crystal	space group	functional	result
In2Cd5S8	No. 119	PBEsol	unit-cell volume 749.0 Å³; number of formula units Z 2
Ru2IrCo	P-6m2	r2SCAN	unit-cell volume (Z = 2) 104.9 Å³
γ-HAlO2	No. 36	PBE+D3(BJ)	unit-cell volume 127.5 Å³; number of formula units Z 4; volume per atom 7.966 Å³
YIrP	Pnma	r2SCAN	unit-cell volume (Z = 4) 204.5 Å³
RuCa2H6	No. 225	r2SCAN	unit-cell volume (Z = 4) 370.8 Å³
Ga2InAlN2As2	No. 6	PET-OMat-S (machine-learned potential)	unit-cell volume 143.1 Å³; number of formula units Z 1
MgPb3S4	C2/m	r2SCAN	unit-cell volume 392.3 Å³; number of formula units Z 2
MoPbF6	No. 148	CHGNet 0.3.0 (machine-learned potential)	unit-cell volume (hexagonal axes) 427.2 Å³; number of formula units Z 3; volume per atom 17.80 Å³